| Formula | Space group | Functional | Remark | Result |
|---|---|---|---|---|
| Cs2GaSbBr6 | Fm-3m, no. 225 | rev-vdW-DF2 | - | total spin moment per formula unit 0.00 μB |
| K2NbRuO6 | P4/mmm, no. 123 | GGA-PBEsol | - | net magnetic moment 0.46 μB/formula unit |
| Mg2CdCo3O6 | R3, no. 146 | GGA-PBE | not the ground state | net magnetic moment 9.01 μB/formula unit |
| TiNF | Pmmn, no. 59 | HSE | - | net magnetic moment 0.00 μB per formula unit |
| MgZr3Co3Ru | Cm, no. 8 | SOGGA | another spin order may be lower | magnetic moment 1.23 μB per formula unit |
| YPd2Si2 | I4/mmm, no. 139 | r2SCAN+rVV10 | - | magnetic moment 0.00 μB/formula unit |
| VSn3S4Te4 | C2, no. 5 | r²SCAN | another spin order may be lower | total spin moment 1.25 μB/formula unit |
| OsAlO4 | P21/c, no. 14 | HSE | doubtful: a missing or small moment may come from starting with too little spin, or none; other calculations of this phase find no net moment | total magnetic moment per formula unit 1.00 μB |